[r²SCAN] Si2GeSn (Pmm2, orthorhombic), +4.5% (001) biaxial strain, out-of-plane dimension fixed: nearest-neighbor distance averaged over all atoms = 2.531 angstrom, shortest Ge–X distance (X in the first shell) = 2.519 angstrom, maximum first-shell Ge–neighbour separation r_max = 2.668 angstrom
[r²SCAN] Fe4ZnGa (C2/m), (110) surface, 14.0 Å film: nearest-neighbor distance averaged over all atoms = 2.444 angstrom, extent of the slab's atomic coordinates along the surface normal = 12.68 angstrom, shortest interatomic distance d_min = 2.351 angstrom